Calculated properties

Calculations on the calcium strontium platinum oxide CaSrPt2O6 [P-6m2] with mBJ yield a conduction-band effective mass of 1.28 mₑ.
When CdSe (P63mc) at ambient pressure is measured, the electron mass is 0.13 m_e (at Γ). Calculations on wurtzite CdSe (at a pressure of 3 GPa) with DFT (LDA) yield a conduction-band effective mass of 0.05 mₑ.
Calculations on BCdLiO3 [P-6] with DFT-r2SCAN yield a conduction-band effective mass of 0.50 mₑ.
With DFT-r2SCAN, we obtain for beta-GaLiO2 a conduction-band effective mass of 0.42 mₑ.
With DFT-PBE, we obtain for Mg3Zn5SSe7 [Pm] a conduction-band effective mass of 0.14 mₑ.
With mBJ, we obtain for Ba2InVO6 [Fm-3m] a conduction-band effective mass of 3.13 mₑ.
As measured, AgI (phase not stated) has an electron mass of 0.53 m_e (weighted average over directions). With rSCAN, we obtain for the silver iodide AgI [F-43m] a conduction-band effective mass of 0.20 mₑ.
With DFT-PBEsol, we obtain for Zn8S7Se [P3m1] (at 15 GPa) a conduction-band effective mass of 0.19 mₑ.
Calculations on Mg2SiGeO6 [R3] with DFT (LDA) yield a conduction-band effective mass of 0.44 mₑ.
Calculations on STe [P3221] with DFT-r2SCAN yield a conduction-band effective mass of 0.64 mₑ.
In experiments on unstrained InP (F-43m), the electron mass is 0.077 m_e (conductivity). With DFT-PBE, we obtain for zinc-blende InP [F-43m] (-1.5% strain applied along the [001] axis) a conduction-band effective mass of 0.04 mₑ.
With DFT (LDA), we obtain for cubic BiK3 a conduction-band effective mass of 0.07 mₑ.
Calculations on YGeSbO6 [R3] with DFT-r2SCAN yield a conduction-band effective mass of 0.47 mₑ.
Calculations on the barium zinc nitride Ba2ZnN2 [I4/mmm] with DFT-PBEsol (remark: doubtful) yield a conduction-band effective mass of 0.87 mₑ.
Calculations on α-CsReO4 [I41/amd] with DFT-PBEsol yield a conduction-band effective mass of 2.16 mₑ.
Measurements on CdIn2Te4 (I-4) find an electron mass of 0.15 m_e (approximate, nearly independent of composition across the CdIn2Se4-CdIn2Te4 alloys, thermoelectric power). With DFT-r2SCAN, we obtain for defect chalcopyrite CdIn2Te4 [I-4] a conduction-band effective mass of 0.14 mₑ.
Calculations on the beryllium gallium oxide BeGa2O4 [P21/m] with DFT-r2SCAN yield a conduction-band effective mass of 0.38 mₑ.
Calculations on Al4GaO20Sb5 [Cmmm] with DFT-r2SCAN yield a conduction-band effective mass of 0.31 mₑ.
With DFT-PBE, we obtain for cubic BAs [F-43m] (-1.5% biaxial strain in the (001) plane) a conduction-band effective mass of 0.29 mₑ.
With DFT-PBEsol, we obtain for NaCl-type HK a conduction-band effective mass of 0.50 mₑ.
Experiment gives unstrained PbSe (Fm-3m) an electron mass of 0.07 m_e (300 K). Calculations on clausthalite (PbSe) (+3.6% strain applied along the [001] axis) with DFT-r2SCAN yield a conduction-band effective mass of 0.15 mₑ.
Calculations on the scandium indium nitride ScInN2 [P4/mmm] with DFT-r2SCAN yield a conduction-band effective mass of 0.13 mₑ.
Calculations on CuAu-ordered GaAlAs2 [P-4m2] with PBE+D3 yield a conduction-band effective mass of 0.07 mₑ.
Calculations on the indium aluminum nitride In2AlN3 [Imm2] with r2SCAN+D4 yield a conduction-band effective mass of 0.13 mₑ.